Computed values

crystal, space group, case, theory, remark, result
K8Na3Tl13, R-3m, "Cs substituting for K (12-fold site), 1 in 8", optB88-vdW, -, electronic DOS in a window of about ±0.4 eV centered on the Fermi energy 0.468 states/eV per atom
Zr₄C₂O₃, R-3m, -, r2SCAN, -, formation energy from the elements -2.22 eV per atom
monolayer PtSeS stacked on monolayer HfSe₂, -, -, r2SCAN+rVV10 with HSE06 band edges, this method failed a lab check: barrier for holes, valence-band edge of HfSe₂ above that of PtSeS 0.811 eV
Y5HfRh6, Immm, -, r2SCAN, -, volume-specific absorption cross-section σ_abs/V of a small sphere in H₂O (400–700 nm) 22 μm²/μm³; volume-specific absorption cross-section σ_abs/V of a small sphere in H₂O (700–1350 nm) 6.5 μm²/μm³
PdAu6In, P-6m2, -, r2SCAN, -, density of states at the Fermi level with spin-orbit coupling 0.32 per eV per atom
Ta3Nb4Mo, P4/mmm, -, r2SCAN, -, "ε″ (interband, 0.5 eV) 48; ε″ (interband, 0.75 eV) 18; ε″ (interband, 1 eV) 11; ε″ (interband, 1.25 eV) 11; ε″ (interband, 1.5 eV) 13; ε″ (interband, 2 eV) 18"
Zn₂SeS, I-42d, -, r2SCAN, -, magnetic moment per atom 0.00 μB/atom
K₂Na₂Nd₄Nb₂O₁₃, C2/c, -, r2SCAN shifted to the HSE06 gap, 4f levels left out, direct absorption edge (α = 1 μm⁻¹) 5.52 eV; calculated excess of the optical onset over the energy gap 0.03 eV; direct absorption edge (α = 10 μm⁻¹) 5.76 eV; coefficient of direct absorption for 589 nm light 0.00 per μm; η_max of an ideal 0.5 μm thick solar cell (direct transitions only) 0.0 %
Ag₂Pt₂O₇, Fd-3m, -, r2SCAN, -, nearest-neighbour Pt–O distance 1.96 Å; nearest-neighbour Ag–O distance 2.18 Å
RaCuOsO₅, C2/c, -, r2SCAN+U, -, electronic density of states at the Fermi level N(E_F) 0.19 per eV per atom
Co₂SbBr₈, C2/m, -, HSE06, -, calculated smallest valence-to-conduction band separation at the same k-point 0.64 eV; calculated fundamental gap including spin–orbit effects 0.51 eV
Ho₂S₃, Pnma, "light: sun, lifetime: 1, gap: HSE06, bands: semilocal, shift: 0.33", "a photovoltaic cell's simulation (drift-diffusion from r2SCAN and HSE06, with an input set by hand)", with an input set by hand, solar cell efficiency 6.84 %; PV cell open circuit voltage under solar irradiation 0.77 V; short-circuit current per unit incident power under solar illumination 118 mA/W; FF under sunlight 75 %
BaAu₂SnSe₃S, P1, -, r2SCAN + SOC, "The undoped crystal's own electrons and holes change the coefficient by 10 μV/K or more up to 10¹⁸ per cm³ at 900 K, and the second set's often at heavier doping and lower temperature too. Those values hang on the gap, and on giving electrons and holes the same relaxation time. r2SCAN usually makes a gap too narrow. HSE06 gives these bands a gap of 1.29 eV", ratio of electrical conductivity to relaxation time along the highest-conductivity axis at 600 K without doping 0.00085 ×10¹⁸ per Ω m s; ratio of electrical conductivity to relaxation time along the highest-conductivity axis at 900 K without doping 0.030 ×10¹⁸ per Ω m s; second-highest principal conductivity over scattering time at 600 K without doping 0.00061 ×10¹⁸ per Ω m s; second-highest principal conductivity over scattering time at 900 K without doping 0.020 ×10¹⁸ per Ω m s; smallest principal value of intrinsic σ/τ at 600 K 0.00059 ×10¹⁸ per Ω m s; smallest principal value of intrinsic σ/τ at 900 K 0.019 ×10¹⁸ per Ω m s
Rb₂PdBr₂Cl₂, Pmm2, -, r2SCAN+rVV10, -, electron DOS effective mass 1.6 m_e; N_C (300 K) 5e+19 per cm³; energy separation between the two lowest conduction bands 3.97 eV; m_h* 6.6 m_e; m_dh* 11 m_e; valence-band effective DOS at 300 K 8.6e+20 per cm³
Sr(HF2)2, Fddd, -, r2SCAN, -, H 1s electron count per atom (filled states) 0.3; centroid of the occupied H 1s PDOS (E_VBM = 0) -4.83 eV; F 2p electron count per atom (filled states) 5.7; centroid of the occupied F 2p PDOS (E_VBM = 0) -1.05 eV
BaSrIn2, P4/mmm, -, r2SCAN, -, "L* 81; CIELAB a* -3; CIE b* 0.00; CIE 1976 a,b chroma 3"